We ran r2SCAN, quasi-harmonic to first order, at constant pressure, with the electrons' part, if any on SrAcCrO<sub>4</sub> (space group I4mm, No. 107) and found that its C<sub>p</sub>(300 K) from r2SCAN is 146.3 J/(mol K). When diiron silicide (Fe2Si) (space group P-62m, No. 189) (at p = 6 GPa) is calculated with PBEsol+DMFT, the electronic heat capacity coefficient is 36.81 mJ/(mol K²). We ran r²SCAN on Pd<sub>2</sub>Cu<sub>3</sub>Zn (space group C2/m, No. 12) and found that its energy above the hull (EAH) is 68 meV atom⁻¹, its cohesive energy is 3.77 eV/atom, its DOS at the Fermi level is 0.29 per eV per atom, its band-structure Sommerfeld coefficient γ<sub>band</sub> is 4.08 mJ/(mol K²) and its D<sub>calc</sub> is 10.02 g/cm3. We ran r2SCAN+rVV10 on Ti<sub>0.83</sub>Ta<sub>0.17</sub>O<sub>x</sub> glass (remark: a learned potential made the glass) and found that its phonon entropy at room temperature is 2.10 k_B per atom and its ZPE is 74.3 meV atom⁻¹. When CaAu3Zn2 (space group Cmcm) is calculated with r²SCAN, the energy above the hull (EAH) is 33 meV atom⁻¹, the cohesive energy is 3.05 eV/atom, the DOS at the Fermi level is 0.31 per eV per atom, the band-structure Sommerfeld coefficient γ<sub>band</sub> is 4.38 mJ/(mol K²), the D<sub>calc</sub> is 10.51 g/cm3 and the DFT+SOC formation energy is -0.506 eV/atom. When HgTlPbAs (space group P3m1, No. 156) is calculated with r2SCAN+rVV10, the energy above the hull (EAH) is 103 meV atom⁻¹, the cohesive energy is 2.27 eV/atom, the DOS at the Fermi level is 0.37 per eV per atom, the band-structure Sommerfeld coefficient γ<sub>band</sub> is 3.52 mJ/(mol K²), the D<sub>calc</sub> is 8.94 g/cm3 and the DFT+SOC formation energy is 0.081 eV/atom. When In<sub>7</sub>Ga<sub>4</sub> (space group P-6m2, No. 187) is calculated with r²SCAN, the cohesive energy is 2.50 eV/atom, the DOS at the Fermi level is 0.40 per eV per atom, the band-structure Sommerfeld coefficient γ<sub>band</sub> is 10.3 mJ/(mol K²) and the D<sub>calc</sub> is 6.78 g/cm3. We ran PBEsol+DMFT on ZrTaNbMoS8 (space group Pmm2) and found that its electronic heat capacity coefficient is 24.42 mJ/(mol K²). We ran r²SCAN on InGa<sub>3</sub>Al<sub>2</sub>As<sub>6</sub> (space group Pmm2, No. 25) and found that its wavenumber of the lowest-lying optical phonon at the Brillouin zone centre (negative if imaginary) is 49.12 1/cm, its direction-averaged CLTE at room temperature is 5.219 ×10⁻⁶ K⁻¹, its overall Grueneisen parameter (T = 300 K) is 0.691, its Cp (300 K) is 275.4 J/(mol K) and its S(298.15 K) is 379.9 J/(mol K). When Ca<sub>2</sub>CuS<sub>3</sub> (space group Immm, No. 71) is calculated with PBEsol+DMFT, the electronic heat capacity coefficient is 1.656 mJ/(mol K²). When gadolinium monotelluride (GdTe) (space group Fm-3m, No. 225) is calculated with r2SCAN+rVV10, the energy above the hull (EAH) is 40 meV atom⁻¹, the cohesive energy is 4.98 eV/atom, the DOS at the Fermi level is 0.62 per eV per atom, the band-structure Sommerfeld coefficient γ<sub>band</sub> is 2.92 mJ/(mol K²), the D<sub>calc</sub> is 7.97 g/cm3 and the DFT+SOC formation energy is -1.574 eV/atom. When Y<sub>6</sub>AuSb<sub>2</sub> (space group P-62m, No. 189) is calculated with r2SCAN+rVV10, the energy above the hull (EAH) is 7 meV atom⁻¹, the cohesive energy is 4.83 eV/atom, the DOS at the Fermi level is 0.60 per eV per atom, the band-structure Sommerfeld coefficient γ<sub>band</sub> is 12.69 mJ/(mol K²), the D<sub>calc</sub> is 6.48 g/cm3 and the DFT+SOC formation energy is -0.899 eV/atom. When Fe<sub>2</sub>CoSi (space group Immm, No. 71) is calculated with r²SCAN, the energy above the hull (EAH) is 78 meV atom⁻¹, the cohesive energy is 4.93 eV/atom, the DOS at the Fermi level is 0.42 per eV per atom, the band-structure Sommerfeld coefficient γ<sub>band</sub> is 3.96 mJ/(mol K²) and the D<sub>calc</sub> is 7.42 g/cm3. When Mn<sub>2</sub>B<sub>2</sub>Si (space group Cmmm, No. 65) ((001) plane strained biaxially by -2.4%) is calculated with PBEsol+DMFT, the electronic heat capacity coefficient is 13.890 mJ/(mol K²). We ran r²SCAN on Sc<sub>5</sub>ZrPd<sub>4</sub> (space group P4/mmm, No. 123) and found that its energy above the hull (EAH) is 27 meV atom⁻¹, its cohesive energy is 4.94 eV/atom, its DOS at the Fermi level is 0.70 per eV per atom, its band-structure Sommerfeld coefficient γ<sub>band</sub> is 16.5 mJ/(mol K²) and its D<sub>calc</sub> is 6.47 g/cm3. We ran r²SCAN on Rh6Zn5Al (space group Cmmm) and found that its energy above the hull (EAH) is 0.0 meV atom⁻¹, its cohesive energy is 4.22 eV/atom, its DOS at the Fermi level is 0.38 per eV per atom, its band-structure Sommerfeld coefficient γ<sub>band</sub> is 10.9 mJ/(mol K²) and its D<sub>calc</sub> is 10.13 g/cm3. When Y<sub>3</sub>Pd<sub>4</sub>Zn<sub>7</sub> (space group C2/m, No. 12) is calculated with r²SCAN, the energy above the hull (EAH) is 26 meV atom⁻¹, the cohesive energy is 3.42 eV/atom, the DOS at the Fermi level is 0.45 per eV per atom, the band-structure Sommerfeld coefficient γ<sub>band</sub> is 14.8 mJ/(mol K²) and the D<sub>calc</sub> is 7.72 g/cm3. When TiO(SO<sub>4</sub>)·H<sub>2</sub>O (space group P2<sub>1</sub>2<sub>1</sub>2<sub>1</sub>, No. 19) is calculated with r²SCAN, the vib. entropy (50 K) is 13 J/(mol K), the vib. entropy (100 K) is 42 J/(mol K), the vib. entropy (200 K) is 102 J/(mol K), the vib. entropy (298 K) is 154 J/(mol K), the vib. entropy (600 K) is 276 J/(mol K) and the vib. entropy (1000 K) is 384 J/(mol K). When K<sub>3</sub>Na<sub>2</sub>TeO<sub>6</sub> (space group C2/m, No. 12) is calculated with r²SCAN, the energy above the hull (EAH) is 51 meV atom⁻¹, the cohesive energy is 3.52 eV/atom, the DOS at the Fermi level is 0.81 per eV per atom, the band-structure Sommerfeld coefficient γ<sub>band</sub> is 22.9 mJ/(mol K²), the D<sub>calc</sub> is 3.59 g/cm3 and the DFT+SOC formation energy is -1.515 eV/atom. When Pt<sub>2</sub>Al<sub>3</sub> co-doped with Co (2 of 8 Pt sites) and Pb (1 of 12 Al sites) is calculated with r²SCAN (remark: it fails the test of stability), the excess volume relative to the pure elements is -1.09 %, the heat of formation is -0.805 eV/atom and the energy above the convex hull of competing phases is 0.11 eV/atom. We ran r²SCAN on LaY7O12 (space group C2/c) and found that its Cv (T = 50 K) is 52 J/(mol K), its Cv (T = 100 K) is 166 J/(mol K), its Cv (T = 200 K) is 332 J/(mol K), its Cv (T = 298 K) is 406 J/(mol K), its Cv (T = 600 K) is 472 J/(mol K) and its Cv (T = 1000 K) is 490 J/(mol K). When Ca<sub>2</sub>Ag<sub>4</sub>Al<sub>5</sub> (space group Fmmm, No. 69) is calculated with r²SCAN, the energy above the hull (EAH) is 55 meV atom⁻¹, the cohesive energy is 3.30 eV/atom, the DOS at the Fermi level is 0.26 per eV per atom, the band-structure Sommerfeld coefficient γ<sub>band</sub> is 6.7 mJ/(mol K²) and the D<sub>calc</sub> is 4.82 g/cm3. When Cs<sub>2</sub>LiScCl<sub>6</sub> (space group R-3m, No. 166) is calculated with r2SCAN+rVV10, the vib. entropy (50 K) is 61 J/(mol K), the vib. entropy (100 K) is 155 J/(mol K), the vib. entropy (200 K) is 293 J/(mol K), the vib. entropy (298 K) is 385 J/(mol K), the vib. entropy (600 K) is 554 J/(mol K) and the vib. entropy (1000 K) is 680 J/(mol K). When Zr<sub>2</sub>Cu<sub>2</sub>Si<sub>2</sub>AsP (space group P4mm, No. 99) is calculated with r²SCAN, the energy above the hull (EAH) is 45 meV atom⁻¹, the cohesive energy is 5.07 eV/atom, the DOS at the Fermi level is 0.15 per eV per atom, the band-structure Sommerfeld coefficient γ<sub>band</sub> is 2.72 mJ/(mol K²) and the D<sub>calc</sub> is 6.24 g/cm3.